Crystal, Symmetry, Case, Method, Remark, Result
BaIrSn5 intermetallic, "P4/mmm, no. 123", -, DFT (r2SCAN), -, bandgap calculated with spin–orbit coupling (SOC) 0.00 eV
Sc2GeSiO7, "C2/m, no. 12", random substitutional alloy, hybrid DFT (HSE06), -, bandgap calculated with spin–orbit coupling (SOC) 6.43 eV; calculated minimum direct band gap 6.62 eV; calculated band-gap bowing 0.12 eV
lithium thallium uranium sulfide LiTl2U2S6, "C2/m, no. 12", -, r2SCAN+rVV10, -, bandgap calculated with spin–orbit coupling (SOC) 0.11 eV
HfPdIn intermetallic, "P-62m, no. 189", -, DFT (r2SCAN), -, bandgap calculated with spin–orbit coupling (SOC) 0.00 eV
La1.792In0.208O3, "Ia-3, no. 206", random substitutional alloy, hybrid DFT (HSE06), -, bandgap calculated with spin–orbit coupling (SOC) 4.51 eV; calculated minimum direct band gap 4.68 eV; calculated band-gap bowing 2.37 eV
Y8Ti4Sn3SiO28, "P2/m, no. 10", -, r2SCANh, -, bandgap calculated with spin–orbit coupling (SOC) 4.35 eV; theoretical density 5.55 g cm⁻³; decomposition energy ΔE_d (compound minus competing phases) 27 meV atom⁻¹
NiPt4 intermetallic, "I4/m, no. 87", -, DFT (r2SCAN), -, bandgap calculated with spin–orbit coupling (SOC) 0.00 eV
calcium hafnium tantalum phosphide Ca2HfTaP4, "P2/m, no. 10", -, DFT (r2SCAN), -, bandgap calculated with spin–orbit coupling (SOC) 0.00 eV
MgSb2H4F16, "P-1, no. 2", -, hybrid DFT (HSE06), -, bandgap calculated with spin–orbit coupling (SOC) 7.54 eV
cesium samarium uranium sulfide Cs3SmU2S6, "C2/m, no. 12", -, r2SCAN+rVV10, 4f levels left out, bandgap calculated with spin–orbit coupling (SOC) 0.00 eV
palladium tin antimonide Pd8SnSb2, "Cm, no. 8", -, DFT (r2SCAN), -, bandgap calculated with spin–orbit coupling (SOC) 0.00 eV
Ba2Al7Sn, P-4m2, -, DFT (r2SCAN), -, bandgap calculated with spin–orbit coupling (SOC) 0.00 eV